Formula & Symmetry & System & measured & Theory & Remark & Result \\
\hline
AsGaIn3P3 & Amm2 & (001) biaxial strain, ε = +3% & - & HSE06 & - & lowest zone-centre optic mode frequency (negative when imaginary) 55.99 cm^-1 \\
Mn2P2Sr & P-3m1 & - & - & HSE06 & doubtful: it relaxed to a cell whose proportions differ from the given one's by over 8% & lowest zone-centre optic mode frequency (negative when imaginary) 114.5 cm^-1 \\
PdPtRuV & Pmmm & - & - & r2SCAN & - & lowest zone-centre optic mode frequency (negative when imaginary) 16.70 cm^-1 \\
C5H11NO2 & P2_1/c & - & - & rVV10 & - & lowest zone-centre optic mode frequency (negative when imaginary) 20.69 cm^-1 \\
Cu4Sn2Ti3 & P-62m & - & - & PBEsol & - & lowest zone-centre optic mode frequency (negative when imaginary) 51.27 cm^-1 \\
Ga4B3Sb7 & R3m & - & - & PET-OMAD-S (machine-learned potential) & metallic, and in good metals electrons carry most of the heat; the lattice part leaves out scattering by electrons, so may be too high & lowest zone-centre optic mode frequency (negative when imaginary) 26.12 cm^-1; mean phonon thermal conductivity κph at a temperature of 300 K 17.51 W/(m K); in-plane (⊥ c) lattice thermal conductivity at 300 K 20.30 W/(m K); c-axis lattice thermal conductivity at 300 K 11.92 W/(m K); κl,avg (300 K, no isotope scattering) 18.06 W/(m K) \\
Al4As5Sc & I-4 & - & - & HSE06 & - & lowest zone-centre optic mode frequency (negative when imaginary) 98.40 cm^-1 \\
CrSiY & P4/nmm & - & - & SevenNet-l3i5 (machine-learned potential) & not the ground state & lowest zone-centre optic mode frequency (negative when imaginary) 30.64 cm^-1 \\
GaY3Zn2 & P-3m1 & - & - & PBEsol & - & lowest zone-centre optic mode frequency (negative when imaginary) 86.45 cm^-1 \\
Al5As4Bi3In2 & R3m & [1-100] axis strained uniaxially by -1.6% & - & PBEsol & - & lowest zone-centre optic mode frequency (negative when imaginary) 15.17 cm^-1 \\
CrHf4 & I4/m & - & - & HSE06 & - & lowest zone-centre optic mode frequency (negative when imaginary) 53.13 cm^-1 \\
B2O4Zn & Cccm & - & B2O4Zn (phase not stated): refractive index = 1.643 (at 589 nm, least principal value) & r2SCAN & - & lowest zone-centre optic mode frequency (negative when imaginary) -85.06 cm^-1; average high-frequency dielectric constant 3.317; long-wavelength index of refraction (isotropic average) 1.821 \\
Ag3Sb & Pmmn & - & - & HSE06 & - & lowest zone-centre optic mode frequency (negative when imaginary) 49.22 cm^-1 \\
HfAu4 & I4/m & - & - & HSE06 & - & lowest zone-centre optic mode frequency (negative when imaginary) 75.75 cm^-1 \\
Pt4Zn & I4/m & - & - & PBEsol & - & lowest zone-centre optic mode frequency (negative when imaginary) 91.69 cm^-1 \\
AuRuZn2 & P4/mmm & - & - & HSE06 & - & lowest zone-centre optic mode frequency (negative when imaginary) 103.9 cm^-1 \\
Hf2PSiTe2 & P-4m2 & - & - & HSE06+D3(BJ) & - & lowest zone-centre optic mode frequency (negative when imaginary) 67.62 cm^-1 \\
AuGaZr & F-43m & - & - & HSE06 & - & lowest zone-centre optic mode frequency (negative when imaginary) 169.3 cm^-1 \\
Hf2Se3TaTe3 & P3m1 & (0001) biaxial strain, ε = -1.5% & - & rVV10 & - & lowest zone-centre optic mode frequency (negative when imaginary) 18.11 cm^-1 \\
NNbZr & P4/nmm & - & - & SevenNet-l3i5 (machine-learned potential) & - & lowest zone-centre optic mode frequency (negative when imaginary) 88.15 cm^-1 \\
Cs2SnTe4Zn2 & C2/m & - & - & PBEsol & - & lowest zone-centre optic mode frequency (negative when imaginary) 39.26 cm^-1 \\
TaPt2SSe5 & P3m1 & - & - & rVV10 & - & lowest zone-centre optic mode frequency (negative when imaginary) 20.73 cm^-1 \\
Cs2KP & Fm-3m & - & - & optPBE-vdW & - & lowest zone-centre optic mode frequency (negative when imaginary) 58.73 cm^-1 \\
As4La3Y & Cmmm & - & - & MACE-MPA-0 (machine-learned potential) & - & lowest zone-centre optic mode frequency (negative when imaginary) 74.67 cm^-1 \\
Br6CdCs2Sr & Fm-3m & - & - & PBEsol & - & lowest zone-centre optic mode frequency (negative when imaginary) -27.60 cm^-1; average high-frequency dielectric constant 3.336; long-wavelength index of refraction (isotropic average) 1.826; refractive index difference ne − no 0.000 \\
Hf3Co4Zn & R-3m & - & - & PBEsol & - & lowest zone-centre optic mode frequency (negative when imaginary) 90.79 cm^-1 \\
CsCl-type AuMg & - & under biaxial strain of +2.25% in the (001) plane, other dimensions fixed & - & PBEsol & - & lowest zone-centre optic mode frequency (negative when imaginary) 183.0 cm^-1 \\
MnO4Pt & C2/m & - & - & SevenNet-l3i5+D3(BJ) (machine-learned potential) & - & lowest zone-centre optic mode frequency (negative when imaginary) 146.9 cm^-1 \\
LuNi4Au & F-43m & - & - & HSE06 & - & lowest zone-centre optic mode frequency (negative when imaginary) 108.2 cm^-1 \\
Hf8Ru3Zn & P4/mmm & - & - & PBEsol & - & lowest zone-centre optic mode frequency (negative when imaginary) 37.39 cm^-1 \\
NbMnFeSn & F-43m & - & - & optPBE-vdW & - & lowest zone-centre optic mode frequency (negative when imaginary) 170.5 cm^-1 \\
gamma-N3Nb4 & I4/mmm & - & - & r2SCAN & - & lowest zone-centre optic mode frequency (negative when imaginary) 73.75 cm^-1 \\